Calculated properties

Q: What does OFR2 give for SrInB2O6 [R-3]?
A: The volume is 12.5 Å³/atom.

Task: estimate the r²SCAN+rVV10 result for In17Ge15Se68 glass (remark: a learned potential made the glass; its conductivities tend to be high).
Answer: Cahill-Pohl minimum thermal conductivity at 300 K 0.30 W/(m K), Cahill-Pohl minimum thermal conductivity at high temperature 0.31 W/(m K), longitudinal speed of sound 2.49 km/s and transverse speed of sound 1.38 km/s

Task: estimate the r²SCAN+rVV10 and r²SCAN result for ordered MgTe0.5S0.5 [No. 122].
Answer: electron Frohlich coupling 0.673, electron polaron binding 30 meV, electron polaron mass 0.26 m_e and mean longitudinal polar phonon 44 meV

Q: What does HSE06 give for the (0001) surface of Ge3As2Te6 [R-3m] (ending in Te over As, from the bulk band edges)?
A: The surface ionization energy is 4.50 eV.